Calculated properties

## orthorhombic HfZr2Sc3CoBi2 [#38]
r2SCAN+rVV10 results
cell volume: 391.4 Å³
number of atoms in the cell: 18

## RbLaNb2O7 [Imma]
r²SCAN results
cell volume: 671.9 Å³
number of atoms in the cell: 44

## tetragonal Co2Ga3 [#139]
r²SCAN results
cell volume (60 atoms): 834.6 Å³

## SnSbBS4 [P21]
r2SCAN+rVV10 results
cell volume (Z = 2): 327.5 Å³

## kyawthuite (BiSbO4) [C2/c]
HSEsol results
cell volume: 306.0 Å³
number of formula units Z: 4

## tetragonal Hg2CdZnS4 [#82]
r2SCAN+rVV10 results
cell volume: 379.2 Å³
number of atoms in the cell: 16

## BaEr2NiO5 [Immm]
r2SCAN+U results
cell volume (18 atoms): 240.5 Å³

## orthorhombic YScAg2S4 [#35]
HSE12s results
cell volume: 329.7 Å³
number of atoms in the cell: 16
volume per atom: 20.61 Å³

## cubic LiAuTe [#216]
HSE results
cell volume: 265.8 Å³
number of atoms in the cell: 12

## rhombohedral ordered Ga0.5In1.5O3 [#146]
GGA-PBEsol results
cell volume (hexagonal axes): 358.3 Å³
number of atoms in the cell: 30

## ZrTeF2 [P4/nmm]
r²SCAN results
cell volume (Z = 2): 146.6 Å³

## rock salt scandium(III) nitride [#225]
LDA results
cell volume: 87.23 Å³
number of formula units Z: 4

## cubic PbCl3 [#225]
GGA-PBEsol results
cell volume: 1212 Å³
number of formula units Z: 8

## trigonal TaW3S7Te [#156]
rev-vdW-DF2 results
cell volume: 229.5 Å³
number of formula units Z: 1

## tetragonal Y12Pd2Tl3 [#139]
r²SCAN results
cell volume (34 atoms): 978.2 Å³

## perovskite potassium metatantalate
SevenNet-l3i5 (machine-learned potential) results
cell volume (Z = 1): 65.48 Å³